Simulation summary

Within r²SCAN, Cu8SiSe6 in Pmn21 is found to have a field gradient Vzz (Si) of 0.84 ×10²¹ V/m² and a field gradient's asymmetry (Si) of 0.47. CaMgPtSn in Amm2, no. 38 was studied in r²SCAN, where its field gradient Vzz (Mg) equals 1.66 ×10²¹ V/m², its field gradient's asymmetry (Mg) equals 0.82, its quadrupole coupling size (Mg) equals 8.00 MHz, its highest NQR line (Mg) equals 2.18 MHz, its field gradient Vzz (Sn) equals -7.73 ×10²¹ V/m² and its field gradient's asymmetry (Sn) equals 0.17. Within r²SCAN, CsAuC2 in P4/mmm, no. 123 is found to have a field gradient Vzz (Cs) of 14.5 ×10²¹ V/m², a field gradient's asymmetry (Cs) of 0.00, a quadrupole coupling size (Cs) of 1.20 MHz, a highest NQR line (Cs) of 0.258 MHz and a field gradient's asymmetry (C) of 0.00. C15H10Br2O in P-1, no. 2 was studied in r2SCAN+rVV10, where its field gradient Vzz (O) equals -18.1 ×10²¹ V/m², its field gradient's asymmetry (O) equals 0.89, its quadrupole coupling size (O) equals 11.2 MHz and its highest NQR line (O) equals 3.02 MHz. Zr2CuAs in P21/m was studied in r²SCAN, where its field gradient Vzz (Cu) equals 3.21 ×10²¹ V/m², its field gradient's asymmetry (Cu) equals 0.64, its quadrupole coupling size (Cu) equals 17.1 MHz, its highest NQR line (Cu) equals 9.11 MHz, its field gradient Vzz (As) equals 2.53 ×10²¹ V/m² and its field gradient's asymmetry (As) equals 0.82. Within r2SCAN+rVV10, LaPS4 in I4_1/acd, no. 142 is found to have a field gradient Vzz (P) of -0.20 ×10²¹ V/m² and a field gradient's asymmetry (P) of 0.67. Within r2SCAN+U+rVV10, KMnCrCl6 in P-31c, no. 163 is found to have a field gradient Vzz (Cl) of 10.2 ×10²¹ V/m², a field gradient's asymmetry (Cl) of 0.85, a quadrupole coupling size (Cl) of 20.2 MHz and a highest NQR line (Cl) of 11.3 MHz. Within r²SCAN, La5RuGe2 in Pbam, no. 55 is found to have a field gradient Vzz (Ru) of 13.8 ×10²¹ V/m², a field gradient's asymmetry (Ru) of 0.60, a quadrupole coupling size (Ru) of 154 MHz, a highest NQR line (Ru) of 43.5 MHz, a field gradient Vzz (Ge) of 3.35 ×10²¹ V/m² and a field gradient's asymmetry (Ge) of 0.11. Within r²SCAN, Ti3IrN in Pm-3m, no. 221 is found to have a field gradient Vzz (Ti) of -6.96 ×10²¹ V/m², a field gradient's asymmetry (Ti) of 0.00, a quadrupole coupling size (Ti) of 41.6 MHz, a highest NQR line (Ti) of 8.90 MHz, a field gradient Vzz (Ir) of 0.00 ×10²¹ V/m² and a field gradient Vzz (N) of 0.00 ×10²¹ V/m². Within r²SCAN, Gd2(CO3)3 in I213 is found to have a field gradient Vzz (Gd) of 8.40 ×10²¹ V/m², a field gradient's asymmetry (Gd) of 0.00, a quadrupole coupling size (Gd) of 258 MHz, a highest NQR line (Gd) of 129 MHz, a field gradient Vzz (C) of 2.95 ×10²¹ V/m² and a field gradient's asymmetry (C) of 0.13. Ba2Ca2BiSbO in I4mm, no. 107 was studied in r2SCAN+rVV10, where its field gradient Vzz (O) equals 0.45 ×10²¹ V/m², its field gradient's asymmetry (O) equals 0.00, its quadrupole coupling size (O) equals 0.280 MHz and its highest NQR line (O) equals 0.084 MHz. Fe2Co2Al in R-3m, no. 166 was studied in r²SCAN, where its field gradient Vzz (Fe) equals 1.72 ×10²¹ V/m², its field gradient's asymmetry (Fe) equals 0.00, its field gradient Vzz (Co) equals 0.69 ×10²¹ V/m², its field gradient's asymmetry (Co) equals 0.00, its quadrupole coupling size (Co) equals 7.04 MHz and its highest NQR line (Co) equals 1.51 MHz. ZnInGa2 in P4/mmm was studied in r²SCAN, where its field gradient Vzz (Zn) equals -0.34 ×10²¹ V/m², its field gradient's asymmetry (Zn) equals 0.00, its quadrupole coupling size (Zn) equals 0.996 MHz, its highest NQR line (Zn) equals 0.299 MHz, its field gradient Vzz (In) equals 5.52 ×10²¹ V/m² and its field gradient's asymmetry (In) equals 0.00. Within r²SCAN, MoCo2B4 in Immm, no. 71 is found to have a field gradient Vzz (Mo) of 3.08 ×10²¹ V/m², a field gradient's asymmetry (Mo) of 0.83, a quadrupole coupling size (Mo) of 1.64 MHz, a highest NQR line (Mo) of 0.445 MHz, a field gradient Vzz (Co) of 1.88 ×10²¹ V/m² and a field gradient's asymmetry (Co) of 0.43. Within r²SCAN, AgPO4 in C2/c, no. 15 is found to have a field gradient Vzz (Ag) of -10.7 ×10²¹ V/m², a field gradient's asymmetry (Ag) of 0.27, a field gradient Vzz (P) of 0.75 ×10²¹ V/m² and a field gradient's asymmetry (P) of 0.80. BiGaTeO6 in P-31c, no. 163 was studied in r²SCAN, where its field gradient Vzz (Bi) equals -9.65 ×10²¹ V/m², its field gradient's asymmetry (Bi) equals 0.00, its quadrupole coupling size (Bi) equals 98.4 MHz, its highest NQR line (Bi) equals 16.4 MHz, its field gradient Vzz (Ga) equals 2.14 ×10²¹ V/m² and its field gradient's asymmetry (Ga) equals 0.00. Ag2Bi2PdO6 in C2/m, no. 12 was studied in r²SCAN, where its field gradient Vzz (Ag) equals -22.0 ×10²¹ V/m², its field gradient's asymmetry (Ag) equals 0.08, its field gradient Vzz (Bi) equals 34.3 ×10²¹ V/m², its field gradient's asymmetry (Bi) equals 0.57, its quadrupole coupling size (Bi) equals 350 MHz and its highest NQR line (Bi) equals 56.8 MHz. Within r2SCAN+U, Ba3ZnMo2O9 in C2, no. 5 is found to have a field gradient Vzz (Zn) of 0.97 ×10²¹ V/m², a field gradient's asymmetry (Zn) of 0.90, a quadrupole coupling size (Zn) of 2.86 MHz, a highest NQR line (Zn) of 0.769 MHz, a field gradient Vzz (Mo) of -4.29 ×10²¹ V/m² and a field gradient's asymmetry (Mo) of 0.27. MnIn12 in Im-3, no. 204 was studied in r²SCAN, where its field gradient Vzz (Mn) equals 0.00 ×10²¹ V/m², its field gradient Vzz (In) equals 3.65 ×10²¹ V/m², its field gradient's asymmetry (In) equals 0.69, its quadrupole coupling size (In) equals 68.1 MHz and its highest NQR line (In) equals 10.9 MHz. Within r2SCAN+rVV10, Pt2Bi3Sb in P21 is found to have a field gradient Vzz (Sb) of 5.30 ×10²¹ V/m², a field gradient's asymmetry (Sb) of 0.33, a quadrupole coupling size (Sb) of 69.6 MHz and a highest NQR line (Sb) of 20.5 MHz. Within r²SCAN, TiCo4In in F-43m, no. 216 is found to have a field gradient Vzz (Ti) of 0.00 ×10²¹ V/m², a field gradient Vzz (Co) of -4.86 ×10²¹ V/m², a field gradient's asymmetry (Co) of 0.00, a quadrupole coupling size (Co) of 49.4 MHz, a highest NQR line (Co) of 10.6 MHz and a field gradient Vzz (In) of 0.00 ×10²¹ V/m². Within r²SCAN, Ba3Co4Ge4 in I-43m, no. 217 is found to have a field gradient Vzz (Ba) of -26.2 ×10²¹ V/m², a field gradient's asymmetry (Ba) of 0.13, a quadrupole coupling size (Ba) of 150 MHz, a highest NQR line (Ba) of 75.0 MHz, a field gradient Vzz (Co) of -3.35 ×10²¹ V/m² and a field gradient's asymmetry (Co) of 0.06. Within r2SCAN+rVV10, Cs2Ag2BaCl6 in C2/m, no. 12 is found to have a field gradient Vzz (Cs) of -0.81 ×10²¹ V/m², a field gradient's asymmetry (Cs) of 0.62, a quadrupole coupling size (Cs) of 0.067 MHz, a highest NQR line (Cs) of 0.014 MHz, a field gradient Vzz (Ag) of 12.7 ×10²¹ V/m² and a field gradient's asymmetry (Ag) of 0.63. CrRh6Ga in P4/mmm, no. 123 was studied in r²SCAN, where its field gradient Vzz (Cr) equals -1.02 ×10²¹ V/m², its field gradient's asymmetry (Cr) equals 0.00, its quadrupole coupling size (Cr) equals 3.69 MHz, its highest NQR line (Cr) equals 1.85 MHz, its field gradient Vzz (Ga) equals 0.57 ×10²¹ V/m² and its field gradient's asymmetry (Ga) equals 0.00.